DFT results

* LuAP (Pnma): r2SCAN, without spin-orbit coupling, over all directions electron effective mass 0.77 m₀
* Y2OsB6 (Pbam): r²SCAN elastic constant C44 196 GPa, elastic constant C55 201 GPa, elastic constant C66 217 GPa